CdLiSb (space group F-43m, No. 216)
functional: r²SCAN
unit cell volume: 298.8 Å³
number of formula units Z: 4
volume per atom: 24.90 Å³